First-principles data

At the PBEsol+D3(BJ) level, orthorhombic In2Ga2As3Sb (Amm2) shows a volume of the conventional unit cell of 416.9 Å³ and a number of formula units Z of 2.
According to PBEsol, tetragonal AuCu5Sn2 (I4/mmm) has a volume of the unit cell of 235.4 Å³ and a number of atoms in the cell of 16.
According to r2SCAN, rhombohedral Pd3NiSn2Sb6 (R-3) has a volume of the unit cell (hexagonal axes) of 814.8 Å³ and a number of formula units Z of 3.
At the r2SCAN level, antiperovskite Ca3SnO (Pm-3m) shows a cell volume of 111.8 Å³ and a number of atoms in the cell of 5.
At the r2SCAN level, rhombohedral Cu6In (R-3) shows a cell volume V (hexagonal axes, 21 atoms) of 269.2 Å³ and a volume per atom of 12.82 Å³.
At the PBE level, NbCoBC (P4/nmm) shows a unit cell volume of 78.56 Å³ and a number of atoms in the cell of 8.
According to r2SCAN, rhombohedral SrCu4As2 (R-3m) has a unit cell volume (hexagonal axes) of 352.2 Å³ and a number of formula units Z of 3.
At the r2SCAN level, chalcopyrite MgSnP2 shows a cell volume of 399.5 Å³ and a number of atoms in the cell of 16.
At the PBE level, LuNiGa (Pnma) shows a unit cell volume (12 atoms) of 205.6 Å³ and a volume per atom of 17.13 Å³.
At the LDA level, tetragonal BaSrZr2O6 (P4/mmm) shows a unit cell volume of 140.9 Å³ and a number of formula units Z of 1.
According to r2SCAN, ZrB3 (C2/m) has a conventional cell volume of 300.8 Å³, a number of atoms in the cell of 32 and a volume per atom of 9.400 Å³.
At the r2SCAN level, tetragonal PdO shows a volume of the unit cell (Z = 2) of 50.16 Å³ and a volume per atom of 12.54 Å³.
At the HSE06 level, rhombohedral ZnInAsSe (R3m) shows a cell volume (hexagonal axes, Z = 3) of 311.9 Å³.
At the GFN1-xTB (tight binding) level, trigonal WSSe (P3m1) shows a unit cell volume of 214.6 Å³ and a number of atoms in the cell of 12.
At the MACE-MPA-0 (machine-learned potential) level, trigonal TaV3Ga2C2 (P3m1) shows a unit cell volume of 100.9 Å³ and a number of atoms in the cell of 8.
At the rev-vdW-DF2 level, trigonal Zr3CrSe8 (P-3m1) shows a volume of the unit cell (12 atoms) of 284.5 Å³ and a volume per atom of 23.71 Å³.
According to LDA, B1 NaF has a unit cell volume (Z = 4) of 90.94 Å³.
According to r2SCAN, cubic ScIrCuIn (F-43m) has a unit cell volume of 265.0 Å³ and a number of formula units Z of 4.
According to optB88-vdW, hexagonal Na6GeTe (P-6m2) has a cell volume V of 234.3 Å³ and a number of atoms in the cell of 8.
According to PET-MAD-S 1.6 (machine-learned potential), rhombohedral Mg3HgZnSe5 (R3m) has a cell volume V (hexagonal axes) of 788.6 Å³ and a number of formula units Z of 3.
According to PBE+D3(BJ), orthorhombic P2Se5 (Fdd2) has a unit cell volume of 1521 Å³ and a number of atoms in the cell of 56.
At the r2SCAN level, orthorhombic Tl3IBr2 (Immm) shows a volume of the unit cell of 474.0 Å³ and a number of atoms in the cell of 12.
At the PBEsol level, rhombohedral In2Al3P5 (R3m) shows a cell volume V (hexagonal axes) of 670.6 Å³ and a number of formula units Z of 3.
According to optB88-vdW, monoclinic SO3 (P2_1/c) has a unit cell volume (16 atoms) of 206.1 Å³.